orthorhombic CuCrSnS4 (Imma, no. 74), temp. 300 K by r2SCAN -> κL along a in a single 100 nm grain 3.8 W/(m K), lattice thermal conductivity along the b axis within a single 100 nm grain 3.6 W/(m K), intragrain lattice thermal conductivity along c for a grain size of 100 nm 3.1 W/(m K)
SbTeSe (C2/m), (100) surface, 12.5 Å film by PBEsol -> surface energy γ 0.18 J/m^2
monoclinic Dy(OH)2Cl (P21/m, no. 11), temp. 300 K by r2SCAN+rVV10 -> cubic force at classical thermal amplitudes (% of harmonic) 18
cubic PbSe(111) grown on trigonal Ge2Sb2Te5(0001) by r2SCAN+rVV10 -> work of separation (WoS) 0.35 J/m^2, shortest interatomic distance across the interface 3.47 Å
triclinic C15H14BrNO4 (P1, no. 1) by r2SCAN+rVV10 shifted to the HSE06 gap -> refractive index (589 nm, 53° from c) 1.62, n (λ = 589 nm, E at 28° to b) 1.77, index of refraction at 23° to the a-axis for a wavelength of 589 nm 1.81
UCuGa (P63/mmc), (11-20) surface, 9.1 Å film by r2SCAN -> workfunction 3.85 eV
orthorhombic Tl2CrNpO8 (Cmmm, no. 65) by r2SCAN shifted to the HSE06 gap -> n∞ 2.38, high-frequency relative permittivity 5.65, refractive index at 589 nm 2.51, Δn(λ → ∞) 0.361, birefringence at 589 nm 0.436, absorption threshold for vertical transitions at α = 1 μm⁻¹ 2.77 eV
monoclinic Ag3SnP7 (P21/m, no. 11), temp. 600 K by r2SCAN -> median MFP of heat-carrying phonons 40 nm, κ-weighted median phonon speed 2.4 km s⁻¹, median phonon lifetime (heat-carrying modes) 12 ps
Sr2AuZn4Ga3 (P-4m2) by r2SCAN -> real permittivity ε′ at 633 nm -6.5, imaginary permittivity ε″ at 633 nm 19
tetragonal CaMnSi (P4/nmm, no. 129) by HSE06 -> calculated minimum direct band gap 0.45 eV
Cd3Zn2S4Se (R3m), -1.5% uniaxial strain along [11-20] by HSE06 -> calculated VBM–CBM gap 1.67 eV
L12 CuAu3 by r2SCAN -> square root of the per-axis mean-square displacement (MSD) of Cu at 0 K 0.052 Å, square root of the per-axis mean-square displacement (MSD) of Au at 0 K 0.034 Å
ZnVMoO4 (C2/c) by r2SCAN+U and HSE06 -> wavenumber of the most intense infrared band 461 cm^-1, intensity of the strongest IR band 859 km/mol, sum of infrared (IR) band intensities 4819 km/mol, highest polar longitudinal optical phonon frequency 677 cm^-1
ZrN on InAlP2(001) by r2SCAN -> specific interface energy γi 1.22 J/m^2
tetragonal InAlSb2 (I-42d, no. 122), Fe dopant on an In site, in the growth regime where the defect forms most readily by r2SCAN+rVV10 with HSE06 band edges -> energy of defect formation with the Fermi level at the gap centre 1.28 eV
tetragonal LuAg2 (I4/mmm, no. 139) by r2SCAN -> elastic stiffness constant C11 115 GPa, elastic stiffness constant C12 83.8 GPa, elastic stiffness constant C13 68.8 GPa, elastic stiffness constant C33 158 GPa, elastic stiffness constant C44 42.2 GPa, elastic stiffness constant C66 75.0 GPa
orthorhombic BaAl2Si2 (Cmcm, no. 63) by r2SCAN + spin-orbit coupling (remark: The undoped crystal's own electrons and holes change the coefficient by 10 μV/K or more up to 10²¹ per cm³ at 300 K, up to 10²¹ at 600 K and up to 10²¹ at 900 K, and the second set's often at heavier doping and lower temperature too. Those values, of which some even have their sign reversed, hang on the overlap, and on giving electrons and holes the same relaxation time. r2SCAN can close a real gap) -> ratio of c-axis electrical conductivity to relaxation time at 300 K without doping 60 ×10¹⁸ per Ω m s, ratio of c-axis electrical conductivity to relaxation time at 600 K without doping 60 ×10¹⁸ per Ω m s, ratio of c-axis electrical conductivity to relaxation time at 900 K without doping 61 ×10¹⁸ per Ω m s
Ba3CaSn2 (Ibam), neutral Sn vacancy, Sn-rich by r2SCAN -> defect formation energy (no ionic relaxation) 3.02 eV
BaMgGa3 (Cmcm) by r2SCAN -> real permittivity ε′ at 633 nm 2.1, imaginary permittivity ε″ at 633 nm 18
rhombohedral GeAs2Se4 (R-3m, no. 166) by r2SCAN+rVV10 -> B/G ratio 1.50, longitudinal wave speed cL 3.84 km s⁻¹, shear wave velocity 2.28 km s⁻¹, average sound velocity 2.52 km s⁻¹, Debye temperature θD 265 K, κph,min 0.58 W/(m K)
orthorhombic VFeP (Pnma, no. 62) by r2SCAN -> maximum spin moment within an atomic sphere 0.66 μ_B
tetragonal Sc2TaAg (P4/mmm, no. 123) by r2SCAN -> 3d-projected electron count per Sc site in the occupied bands 1.9, band center ε_3d − EF of occupied Sc states -1.43 eV, 5d-projected electron count per Ta site in the occupied bands 4.1, band center ε_5d − EF of occupied Ta states -1.48 eV, 4d-projected electron count per Ag site in the occupied bands 9.8, band center ε_4d − EF of occupied Ag states -5.26 eV
orthorhombic La4NiGa3 (Pmm2, no. 25) by PBEsol+DMFT at 600 K with a fixed double counting, paramagnetic -> PM-state E_gap (DMFT) 0.0 eV, m*/m_DFT from DMFT 1.03, γ_DMFT per f.u. 22.5 mJ/(mol K²), largest instantaneous local magnetic moment along one axis from DMFT 1.01 μ_B, largest dynamically screened local magnetic moment along a single axis in the paramagnetic phase (DMFT) 0.06 μ_B
trigonal GeSi10C (P3m1, no. 156) by HSE06 -> calculated VBM–CBM gap 0.00 eV